Computed values

## Sc2Mo3Si4 in Pnma, orthorhombic
r2SCAN + SOC results
remark: The undoped crystal's own electrons and holes change the coefficient by 10 μV/K or more up to 10²¹ per cm³ at 300 K, up to 10²¹ at 600 K and up to 10²¹ at 900 K, and the second set's often at heavier doping and lower temperature too. Those values, of which some even have their sign reversed, hang on the overlap, and on giving electrons and holes the same relaxation time. HSE06 gives these bands no gap
Seebeck tensor component Scc at 300 K without doping: 18 μV K⁻¹
Seebeck tensor component Scc at 600 K without doping: -29 μV K⁻¹
Seebeck tensor component Scc at 900 K without doping: -61 μV K⁻¹

## SrHg2Sn2 in C2/m, monoclinic
r2SCAN + SOC results
remark: The undoped crystal's own electrons and holes change the coefficient by 10 μV/K or more up to 10²¹ per cm³ at 300 K, up to 10²¹ at 600 K and up to 10²¹ at 900 K, and the second set's often at heavier doping and lower temperature too. Those values, of which some even have their sign reversed, hang on the overlap, and on giving electrons and holes the same relaxation time. r2SCAN can close a real gap
undoped Seebeck coefficient along the best-conducting direction at 300 K: 1 μV K⁻¹
undoped Seebeck coefficient along the best-conducting direction at 600 K: 1 μV K⁻¹
undoped Seebeck coefficient along the best-conducting direction at 900 K: 2 μV K⁻¹
thermopower S at 300 K (undoped, direction of second-highest electrical conductivity): -9 μV K⁻¹
thermopower S at 600 K (undoped, direction of second-highest electrical conductivity): -20 μV K⁻¹
thermopower S at 900 K (undoped, direction of second-highest electrical conductivity): -30 μV K⁻¹

## Si3As4 in P-43m
r2SCAN + SOC results
remark: The undoped crystal's own electrons and holes change the coefficient by 10 μV/K or more up to 10¹⁸ per cm³ at 600 K and up to 10¹⁹ at 900 K, and the second set's often at heavier doping and lower temperature too. Those values hang on the gap, and on giving electrons and holes the same relaxation time. r2SCAN usually makes a gap too narrow. HSE06 gives these bands a gap of 0.92 eV
Seebeck coefficient α at 600 K without doping: -6 μV K⁻¹
Seebeck coefficient α at 900 K without doping: 1 μV K⁻¹

## InSb3S6 in P21/m, monoclinic
r2SCAN + SOC results
remark: The undoped crystal's own electrons and holes change the coefficient by 10 μV/K or more up to 10¹⁸ per cm³ at 900 K, and the second set's often at heavier doping and lower temperature too. Those values hang on the gap, and on giving electrons and holes the same relaxation time. r2SCAN usually makes a gap too narrow. HSE06 gives these bands a gap of 1.73 eV
undoped Seebeck coefficient along the best-conducting direction at 900 K: -459 μV K⁻¹
thermopower S at 900 K (undoped, direction of second-highest electrical conductivity): 613 μV K⁻¹

## Sr4SbPO in I4mm, tetragonal
HSE06 + SOC results
thermoelectric power of the undoped crystal parallel to the a axis at 900 K: -280 μV K⁻¹
Seebeck tensor component Scc at 900 K without doping: -901 μV K⁻¹

## HfSe3 in P21/m, monoclinic
HSE06 + SOC results
Seebeck coefficient α at 600 K without doping: -332 μV K⁻¹
Seebeck coefficient α at 900 K without doping: -288 μV K⁻¹

## Rb2Te5 in C2/m
r2SCAN + SOC results
remark: The undoped crystal's own electrons and holes change the coefficient by 10 μV/K or more up to 10¹⁸ per cm³ at 600 K and up to 10¹⁹ at 900 K, and the second set's often at heavier doping and lower temperature too. Those values, of which some even have their sign reversed, hang on the gap, and on giving electrons and holes the same relaxation time. r2SCAN usually makes a gap too narrow. HSE06 gives these bands a gap of 0.76 eV
Seebeck coefficient α at 300 K without doping: -306 μV K⁻¹
Seebeck coefficient α at 600 K without doping: -225 μV K⁻¹
Seebeck coefficient α at 900 K without doping: -198 μV K⁻¹

## CdI2-type HfTe2
r2SCAN + SOC results
remark: The undoped crystal's own electrons and holes change the coefficient by 10 μV/K or more up to 10²⁰ per cm³ at 300 K, up to 10²⁰ at 600 K and up to 10²¹ at 900 K, and the second set's often at heavier doping and lower temperature too. Those values, of which some even have their sign reversed, hang on the overlap, and on giving electrons and holes the same relaxation time. r2SCAN can close a real gap. HSE06 gives these bands no gap
thermoelectric power of the undoped crystal parallel to the a axis at 300 K: -26 μV K⁻¹
thermoelectric power of the undoped crystal parallel to the a axis at 600 K: -44 μV K⁻¹
thermoelectric power of the undoped crystal parallel to the a axis at 900 K: -51 μV K⁻¹
Seebeck tensor component Scc at 300 K without doping: 0 μV K⁻¹
Seebeck tensor component Scc at 600 K without doping: 13 μV K⁻¹
Seebeck tensor component Scc at 900 K without doping: 30 μV K⁻¹

## Cd2Zn2TeSe3 in C2, monoclinic
HSE06 + SOC results
undoped Seebeck coefficient along the best-conducting direction at 900 K: -592 μV K⁻¹
thermopower S at 900 K (undoped, direction of second-highest electrical conductivity): -637 μV K⁻¹
S (undoped, third-best conducting axis, 900 K): -683 μV K⁻¹

## Ag3SbS4 in I-42m, tetragonal
HSE06 + SOC results
Seebeck coefficient α at 600 K without doping: -629 μV K⁻¹
Seebeck coefficient α at 900 K without doping: -399 μV K⁻¹

## La2Ru3Ge5 in Ibam
r2SCAN + SOC results
remark: The undoped crystal's own electrons and holes change the coefficient by 10 μV/K or more up to 10²¹ per cm³ at 300 K, up to 10²¹ at 600 K and up to 10²¹ at 900 K, and the second set's often at heavier doping and lower temperature too. Those values hang on the overlap, and on giving electrons and holes the same relaxation time. HSE06 gives these bands no gap
Seebeck tensor component Scc at 300 K without doping: 15 μV K⁻¹
Seebeck tensor component Scc at 600 K without doping: -3 μV K⁻¹
Seebeck tensor component Scc at 900 K without doping: -9 μV K⁻¹

## arsenopyrite-type RuSbS
HSE06 + SOC results
undoped Seebeck coefficient along the best-conducting direction at 900 K: 443 μV K⁻¹
thermopower S at 900 K (undoped, direction of second-highest electrical conductivity): 548 μV K⁻¹
S (undoped, third-best conducting axis, 900 K): 177 μV K⁻¹

## NbNiB2 in Pnma, orthorhombic
r2SCAN + SOC results
remark: The undoped crystal's own electrons and holes change the coefficient by 10 μV/K or more up to 10²¹ per cm³ at 300 K, up to 10²¹ at 600 K and up to 10²¹ at 900 K, and the second set's often at heavier doping and lower temperature too. Those values, of which some even have their sign reversed, hang on the overlap, and on giving electrons and holes the same relaxation time. r2SCAN can close a real gap
Seebeck coefficient α at 300 K without doping: -2 μV K⁻¹

## AgIrS2 in P21/m, monoclinic
HSE06 + SOC results
Seebeck coefficient α at 900 K without doping: -461 μV K⁻¹

## Sr4Sn4O11 in P1
HSE06 + SOC results
Seebeck coefficient α at 900 K without doping: -7 μV K⁻¹

## ordered CdTe0.25Se0.75 in Pmm2, orthorhombic
HSE06 + SOC results
thermoelectric power of the undoped crystal parallel to the a axis at 600 K: -330 μV K⁻¹
thermoelectric power of the undoped crystal parallel to the a axis at 900 K: -237 μV K⁻¹
intrinsic Seebeck coefficient along the b axis at 600 K: -979 μV K⁻¹
intrinsic Seebeck coefficient along the b axis at 900 K: -655 μV K⁻¹
Seebeck tensor component Scc at 600 K without doping: -816 μV K⁻¹
Seebeck tensor component Scc at 900 K without doping: -549 μV K⁻¹